DFT results

Q: What does r²SCAN+D3(BJ) give for Ga at the Pt position (site 1 of 3) in TaPt3Se6Te2 (P3m1) (1 of 9 replaced)?
A: The a is 3.738 Å, the c-axis lattice parameter is 22.71 Å, the average of the 6 shortest interatomic distances from the doping site is 2.588 Å and the ΔV_atom/V_atom is -1.227 %.

Q: What does r²SCAN+U ΔSCF, scaled to measurement give for KNa2Ba2H5Br2 (I4/mmm)?
A: The est. first 4f-to-5d transition energy of Ce(III) in absorption is 3.19 eV.

Q: What does DFT-r2SCAN give for the PdSb2–AlP(001) interface?
A: The interfacial energy γ is 0.98 J/m2.

Task: estimate the DFT-r2SCAN result for Ti2MoRu (P4/mmm).
Answer: C11 333 GPa, C12 159 GPa, C13 130 GPa, C33 332 GPa, C44 70.8 GPa and C66 63.3 GPa

Q: What does DFT-r2SCAN give for Pd2AgGa (P4/mmm)?
A: The DOS near EF (about ±0.2 eV) is 0.280 states/eV per atom and the mean Fermi speed is 8.879 10⁵ m/s.

Q: What does r²SCAN with HSE06 band edges give for an O vacancy defect in Sr6ZrO8 (Fm-3m) (crystallographic site 24e, x/a = 0.21, y/b = 0, z/c = 0) (remark: further charges may be stable)?
A: The zero-phonon line (ZPL) for hole capture at q = +1 is 2.73 eV, the average phonon energy for hole capture in charge state +1 is 44 meV and the Eem (radiative h⁺ capture, initial charge +1) is 1.79 eV.

Q: What does DFT-r2SCAN give for the Li–Al complex (Li_Zn–Al_Zn) in zinc oxide (ZnO)?
A: The minimum energy found with respect to the nearest pair for charge 0 and defect–defect distance 4.56 Å is 0.17 eV.

Q: What does DFT-r2SCAN give for La2ZrAg (P4/mmm)?
A: The E_f is 0.0 eV per atom.